Calculated properties

In4S5Se [C2, monoclinic] / DFT (PBE) / unit cell volume 470.9 Å³ / number of atoms in the cell 20
hafnium zirconium titanium oxide Hf2ZrTiO8 [C222, orthorhombic] / DFT (PBEsol) / unit cell volume 318.5 Å³ / number of atoms in the cell 24
intermetallic La2PtGa [Amm2, orthorhombic] / OFR2 / unit cell volume (Z = 2) 204.7 Å³
intermetallic Ni4Ag [R-3m, rhombohedral] / PET-OMat-S (machine-learned potential) / unit cell volume (hexagonal axes, Z = 3) 183.3 Å³ / volume per atom 12.22 Å³
bismuth magnesium aluminum telluride Bi2Mg4Al8Te13 [I-4, tetragonal] / r²SCAN+rVV10 / unit cell volume 1740 Å³ / number of formula units Z 2
Ca4Ir4Ga2SiGe [I4mm, tetragonal] / GAM / unit cell volume 508.2 Å³ / number of formula units Z 2
sodium ruthenium bromide Na2RuBr6 [R-3, rhombohedral] / rev-vdW-DF2 / unit cell volume (hexagonal axes, 27 atoms) 739.6 Å³
calcium scandium zirconium oxide CaSc2ZrO6 [R-3, rhombohedral] / DFT (PBEsol) / unit cell volume (hexagonal axes, 30 atoms) 396.8 Å³
L12 TiAl3 [Pm-3m, cubic] / HSE06 hybrid DFT / unit cell volume 61.84 Å³ / number of formula units Z 1 / volume per atom 15.46 Å³
IrTeI [P3m1, trigonal] / r²SCAN+rVV10 / unit cell volume (Z = 1) 83.67 Å³ / volume per atom 27.89 Å³
ZnCd7S2Se2Te4 [Pm, monoclinic] / DFT (PBEsol) / unit cell volume 470.6 Å³ / number of formula units Z 1
2H-NbSe2 [P63/mmc] / vdW-DF-cx / unit cell volume 129.9 Å³ / number of formula units Z 2
YPd2Mg3 [P6/mmm] / optB86b-vdW / unit cell volume 118.9 Å³ / number of formula units Z 1 / volume per atom 19.82 Å³
intermetallic Zr2Rh2Al [Immm, orthorhombic] / r2SCAN meta-GGA / unit cell volume (Z = 2) 178.0 Å³ / volume per atom 17.80 Å³
W2Co3 [Fdd2] / EAM (force field) (remark: doubtful: it relaxed to a cell whose proportions differ from the given one's by over 8%) / unit cell volume (40 atoms) 515.1 Å³
hexagonal BaZrSe3 [P63/mmc, hexagonal] / r²SCAN+rVV10 / unit cell volume 283.7 Å³ / number of formula units Z 2
Sr6In2Ga [Fmmm] / r2SCAN meta-GGA / unit cell volume 1432 Å³ / number of formula units Z 4 / volume per atom 39.77 Å³
intermetallic LiFe4Ni15 [P4/mmm, tetragonal] / r2SCAN meta-GGA / unit cell volume (Z = 1) 215.6 Å³
Na7Au9S8 [C2] / DFT (PBEsol) / unit cell volume 1073 Å³ / number of formula units Z 2
CdGa2 [I4/mmm] / DFT (PBEsol) / unit cell volume 114.1 Å³ / number of atoms in the cell 6
yttrium scandium aluminum nitride Y6ScAlN8 [P2/m, monoclinic] / r2SCAN meta-GGA / unit cell volume 215.8 Å³ / number of formula units Z 1 / volume per atom 13.49 Å³
InGeTaO6 [P42nm] / r2SCAN meta-GGA / unit cell volume 202.0 Å³ / number of atoms in the cell 18
intermetallic Y2CuGa [P4/mmm, tetragonal] / r2SCAN meta-GGA / unit cell volume 87.44 Å³ / number of atoms in the cell 4 / volume per atom 21.86 Å³
rubidium thallium chloride Rb2TlCl5 [I4mm, tetragonal] / r2SCAN meta-GGA / unit cell volume 546.8 Å³ / number of formula units Z 2